Computed values

Within r2SCAN, Fe2Co3Si (space group P-3m1) is found to have a cell volume (Z = 1) of 66.96 Å³. Tl2BeGeTe4 (space group #121) was studied in r2SCAN, where its cell volume V equals 488.6 Å³ and its number of formula units Z equals 2. Within r2SCAN, Nd2CoCrO6 (space group P21/c) is found to have a cell volume (Z = 2) of 223.2 Å³ and a volume per atom of 11.16 Å³. Within PBEsol, CaCu5-type GdCo5 is found to have a unit cell volume of 79.15 Å³, a number of formula units Z of 1 and a volume per atom of 13.19 Å³. HgBe3S3Se (space group P3m1) was studied in PET-OMat-S+D3(BJ) (machine-learned potential), where its conventional cell volume equals 137.0 Å³, its number of formula units Z equals 1 and its volume per atom equals 17.13 Å³. Within GAM, La2TiZnTa2O2 (space group #115) is found to have a unit-cell volume of 172.2 Å³ and a number of atoms in the cell of 8. Li3As (space group Pm-3n) was studied in PBEsol, where its unit cell volume equals 115.2 Å³ and its number of atoms in the cell equals 8. KInSb3P (space group #11) was studied in r2SCAN, where its volume of the conventional unit cell (12 atoms) equals 396.1 Å³ and its volume per atom equals 33.01 Å³. intermetallic TaRh2Ni (space group #38) was studied in PET-OMat-S (machine-learned potential), where its cell volume V (16 atoms) equals 224.4 Å³. Within PBEsol, lead titanium niobium oxide (Pb2TiNbO6) (space group #123) is found to have a cell volume of 126.2 Å³ and a number of atoms in the cell of 10. WMo2Se2Te4 (space group P3m1) was studied in r2SCAN+rVV10, where its unit-cell volume equals 221.7 Å³ and its number of formula units Z equals 1. MgPb4SnSe5S (space group #6) was studied in PET-OMAD-S (machine-learned potential), where its volume of the unit cell equals 315.5 Å³, its number of formula units Z equals 1 and its volume per atom equals 26.29 Å³. Within rVV10, palladium tantalum fluoride (PdTaF6) (space group #12) is found to have a cell volume V of 242.8 Å³ and a number of atoms in the cell of 16. Within PBEsol, intermetallic Mn3CoAl4 (space group #123) is found to have a unit cell volume of 98.77 Å³, a number of atoms in the cell of 8 and a volume per atom of 12.35 Å³. intermetallic Ta5Fe (space group #65) was studied in HISS, where its cell volume V equals 200.8 Å³, its number of formula units Z equals 2 and its volume per atom equals 16.73 Å³. Within r2SCANh, Heusler Co2MnGe is found to have a volume of the unit cell of 183.7 Å³ and a number of formula units Z of 4. hafnium indium boride (Hf2InB2) (space group #187) was studied in r2SCAN, where its conventional cell volume equals 73.70 Å³ and its number of formula units Z equals 1. Rh3Si (space group P4/mmm) was studied in HSE06 (remark: doubtful), where its cell volume V (4 atoms) equals 53.30 Å³. alpha-titanium(II) oxide was studied in r2SCAN+rVV10, where its volume of the conventional unit cell equals 212.4 Å³ and its number of atoms in the cell equals 20. Within PBEsol, zirconium tantalum carbide (ZrTa2C3) (space group #139) is found to have a unit cell volume (12 atoms) of 137.7 Å³ and a volume per atom of 11.48 Å³. α-chromium(III) oxyhydroxide (space group #160) was studied in HSE06+D3, where its cell volume (hexagonal axes, Z = 3) equals 101.6 Å³. Within r2SCAN, lanthanum antimonide (La5Sb3) (space group #193) is found to have a unit cell volume of 530.7 Å³, a number of formula units Z of 2 and a volume per atom of 33.17 Å³. In3PAsSb (space group #156) was studied in PBEsol, where its unit-cell volume (Z = 1) equals 175.9 Å³. orthorhombic perovskite strontium zirconium trioxide (space group #62) was studied in rev-vdW-DF2, where its conventional cell volume (20 atoms) equals 282.4 Å³ and its volume per atom equals 14.12 Å³. intermetallic Sr3Ga4Al2 (space group #187) was studied in r2SCAN, where its conventional cell volume (Z = 2) equals 476.8 Å³. MnPdSeS3 (space group #8) was studied in r2SCAN+rVV10, where its unit cell volume equals 228.7 Å³, its number of formula units Z equals 2 and its volume per atom equals 19.06 Å³. CaPbSSe (space group #160) was studied in PET-OMAD-S (machine-learned potential), where its cell volume (hexagonal axes, 12 atoms) equals 307.8 Å³. tungsten germanide (W2Ge3) (space group #139) was studied in optPBE-vdW, where its cell volume (Z = 2) equals 156.8 Å³. Within PBE, rock-salt HfC (space group Fm-3m) is found to have a unit cell volume (8 atoms) of 101.1 Å³. Within PET-OMAD-S (machine-learned potential), intermetallic CuInSn (space group #99) is found to have a unit cell volume (Z = 2) of 122.3 Å³. NaInAs (space group C2/m) was studied in PBEsol, where its cell volume V equals 319.1 Å³ and its number of formula units Z equals 4. yttrium iridium silicide (Y3Ir3Si) (space group #12) was studied in r2SCAN, where its volume of the conventional unit cell (Z = 4) equals 569.0 Å³ and its volume per atom equals 20.32 Å³.